Simulation summary

According to LDA, P substituting for C (next to 6 Ti) in ZrTi3C2 (space group P-3m1) (1 in 12) (remark: doubtful: it includes the strain energy of another functional's geometry) has a substitution energy E_sub of -0.19 eV.

At the PET-OMat-S (machine-learned potential) level, Ge₄Si₃C (space group Pm, monoclinic) (-1.2% isotropic strain within the (100) plane) shows a softest optical mode frequency at q = 0 (negative if unstable) of 31.74 cm⁻¹.

According to r2SCAN, CsMnH3 (space group P63/mmc) has a formation enthalpy of -0.19 eV/atom.

At the PBEsol+SOC level, Mn2CoZnC (space group P4/mmm) shows a mean density of states in a window of roughly ±0.2 eV centred on E_F of 0.868 states/eV per atom, a largest atomic spin magnetic moment of 2.176 μB and a maximum absolute m_orb over all atomic sites of 0.084 μB.

According to r2SCAN, Am₂O₂Se (space group P3̄m1, trigonal) has an average atomic basin volume of americium from Bader analysis of 18.8 Å^3, an average atomic basin volume of oxygen from Bader analysis of 13.6 Å^3 and an average atomic basin volume of selenium from Bader analysis of 29.1 Å^3.

At the r²SCAN+rVV10 level, CaCl₂·H₂O (space group Pnma, orthorhombic) shows an electric field gradient (EFG) V_zz at calcium nuclei of -2.00 ×10²¹ V/m², a quadrupole asymmetry parameter for calcium of 0.04, a size of the Ca NMR quadrupolar coupling C_Q of 1.98 MHz, a highest NQR transition frequency for Ca of 0.424 MHz, an electric field gradient (EFG) V_zz at oxygen nuclei of -13.1 ×10²¹ V/m² and a quadrupole asymmetry parameter for oxygen of 0.82.

According to HSE06, a substitutionally disordered alloy of Mg₁.₅Zn₀.₅PN₃ (space group Cmc2₁, orthorhombic) has a calculated SOC-corrected band gap of 4.77 eV, a smallest direct gap among the calculated k-points of 5.72 eV and a calculated E_g bowing factor of 0.51 eV.

According to MACE-MPA-0 (machine-learned potential), Ti₅Ir₆Al (space group Immm, orthorhombic) has a K_0 of 240 GPa.

At the r2SCAN level, a self-trapped electron in SrCa3O4 (space group Pm-3m) (remark: no self-trapped carrier was found) shows a polaron binding energy of 0.00 eV.

At the PBEsol level, ScZn₂ (space group P6/mmm, hexagonal) shows a mean density of states in a window of roughly ±0.4 eV centred on E_F of 0.685 states/eV per atom.

At the r2SCAN level, LuNi₅ (space group P6/mmm, hexagonal) (remark: metallic, and in good metals electrons carry most of the heat) shows a bulk-to-shear modulus ratio of 2.06, a longitudinal acoustic velocity of 5.32 km s⁻¹, a transverse elastic wave velocity v_t of 2.88 km s⁻¹, a mean acoustic wave velocity of 3.22 km s⁻¹, a Debye temperature of 408 K and a κ_min of 1.1 W/(m K).

According to HSE06+SOC, the In₀.₇₅Al₀.₂₅As₀.₃₇₅P₀.₆₂₅–indium phosphide heterointerface on a (001) InP substrate has a conduction band discontinuity ΔE_c (positive if higher in InP) of -0.153 eV, a valence band discontinuity ΔE_v (positive if higher in In₀.₇₅Al₀.₂₅As₀.₃₇₅P₀.₆₂₅) of 0.094 eV, a calculated energy gap of In₀.₇₅Al₀.₂₅As₀.₃₇₅P₀.₆₂₅ of 1.443 eV and a calculated energy gap of InP of 1.384 eV.

According to r2SCAN, W5SiB2 (space group I4/mcm) has an electronic DOS at the Fermi energy of 0.48 per eV per atom.

According to HSE06, PtPd₂Zn₆ (space group C2/m, monoclinic) ((001) in-plane biaxial strain of -2.25%, no out-of-plane cell relaxation) has a mean density of states in a window of roughly ±0.2 eV centred on E_F of 0.209 states/eV per atom, a strain energy E_s of 13.77 meV atom⁻¹ and an average of the two in-plane principal stresses (tension taken as positive) of -7.213 GPa.

At the r2SCAN level, Zr5CN4 (space group R-3m) shows a calculated electronic band gap of 0.00 eV.

At the r2SCAN level, Na2Ag2CdCl6 (space group C2/m) shows an effective mass of electrons of 0.41 mₑ.

At the r²SCAN+SOC level, conduction electrons in BaSr₄O₅ (space group C2/m, monoclinic) shows a maximum PF/τ at 300 K of 10 ×10¹⁰ W/(m K² s), a maximum PF/τ at 600 K of 30 ×10¹⁰ W/(m K² s) and a maximum PF/τ at 900 K of 53 ×10¹⁰ W/(m K² s).

According to PBEsol, MgPb₂SnTe₄ (space group P2/m, monoclinic) has a formation enthalpy of -0.45 eV/atom.

According to r2SCAN, Ca₄Ag₂ZnIn (space group R3̄m, rhombohedral) has an unscreened Drude plasma energy of 4.59 eV, a minimum unscreened ħω_p over polarizations of 4.43 eV, a lowest plasmon excitation energy of 7.10 eV, a plasmonic FOM (−Re ε/Im ε) at 633 nm of 1.3, a solar absorptance of an opaque sample of 30 % and a visible transmittance T_vis at a film thickness of 10 nm of 58 %.

According to r2SCAN, NaNd₂RuO₆ (space group P2₁/c, monoclinic) (at T = 300 K) has a cutoff frequency for 50% of the phonon heat transport of 48 cm⁻¹ and a cutoff frequency for 90% of the phonon heat transport of 140 cm⁻¹.

At the r²SCAN+rVV10 with HSE06 band edges level, N on O's site in Bi2O2Se (space group C2/c) (remark: further charges may be stable) shows a no-phonon line energy for electron trapping by the defect in charge state 0 of 1.10 eV, a lattice reorganization energy λ (e⁻ capture, initial q = 0) of 0.51 eV, a mean phonon energy ħω for electron capture at q = 0 of 20 meV, a Huang–Rhys factor S (lower bound, electron capture, q = 0) of 25.3, a classical electron capture barrier for charge state 0 of 0.17 eV and a peak photon energy emitted if electron capture by the 0 charge state is radiative of 0.59 eV.

According to r2SCAN, LaV₂Si₂C (space group P4/mmm, tetragonal) has a volume per atom of 15.6 Å³ per atom.

According to r²SCAN+rVV10, BaGeP₂ (space group I4̄2d, tetragonal) (at T = 300 K) has a lattice thermal conductivity of 1.6 W/(m K), a phonon thermal conductivity of the isotopically pure crystal of 1.7 W/(m K), a κ_lat (grain size 100 nm) of 1.2 W/(m K), a thermal diffusivity α (lattice only) of 1.1 mm²/s, an isochoric heat capacity Cv of 1.48 MJ/(m³ K) and a heat-capacity-weighted anharmonic linewidth (% of frequency) of 2.7.

According to r²SCAN+SOC, TlLuTe₂ (space group R3̄m, rhombohedral) (remark: The undoped crystal's own electrons and holes change the coefficient by 10 μV/K or more up to 10¹⁸ per cm³ at 900 K, and the second set's often at heavier doping and lower temperature too. Those values hang on the gap, and on giving electrons and holes the same relaxation time. r2SCAN usually makes a gap too narrow. HSE06 gives these bands a gap of 0.79 eV) has an intrinsic conductivity normalised by the relaxation time τ at 600 K of 0.018 ×10¹⁸ per Ω m s and an intrinsic conductivity normalised by the relaxation time τ at 900 K of 0.23 ×10¹⁸ per Ω m s.

At the r2SCAN level, La₂Rh₄AuAs₃ (space group P4̄m2, tetragonal) shows a formation enthalpy of -0.92 eV/atom.

At the r2SCAN level, Zr₅Sn₃Sb (space group P6₃/mcm, hexagonal) shows an unscreened Drude plasma energy of 2.74 eV, a minimum unscreened ħω_p over polarizations of 2.06 eV, a lowest plasmon excitation energy of 16.30 eV, a solar absorptance of an opaque sample of 48 %, a visible transmittance T_vis at a film thickness of 10 nm of 30 % and a hyperbolic window width of 0.00 eV.

At the r²SCAN with HSE06 band edges level, a Nb monovacancy in foordite (SnNb₂O₆) shows a no-phonon line energy for electron trapping by the defect in charge state 0 of 1.79 eV, a lattice reorganization energy λ (e⁻ capture, initial q = 0) of 0.81 eV, a mean phonon energy ħω for electron capture at q = 0 of 52 meV, a Huang–Rhys factor S (lower bound, electron capture, q = 0) of 15.6, a classical electron capture barrier for charge state 0 of 0.29 eV and a peak photon energy emitted if electron capture by the 0 charge state is radiative of 0.98 eV.

At the WC level, Hf₂ZrTiGe₄O₁₆ (space group Pmm2, orthorhombic) (remark: doubtful: it includes the strain energy of another functional's geometry) shows a formation enthalpy of -2.48 eV/atom.

At the r²SCAN+rVV10 shifted to the HSE06 gap level, C₇H₆AgNO₂ (space group Pna2₁, orthorhombic) shows a refractive index n_a at 589 nm of 1.99, a refractive index n along [010] at λ = 589 nm of 1.91 and a c-axis refractive index at 589 nm of 1.82.

According to HSE06, Ni on Zn's site in ZnTe (space group F-43m) has a free-to-bound emission linewidth at 300 K (electron capture in charge state 0) of 0.22 eV.

According to r2SCAN, Zr₂InB₂ (space group P6̄m2, hexagonal) has a shear elastic modulus of 104.8 GPa and a Young's modulus (Y) of 253 GPa.

At the r2SCAN level, CuGa2Se4 (space group P-42m) shows a shear elastic modulus of 20.9 GPa, a Young's modulus (Y) of 54.7 GPa, a Poisson coefficient of 0.31, a theoretical density of 5.26 g/cm³, a bulk modulus B of 48.2 GPa and a universal elastic anisotropy index of 1.1.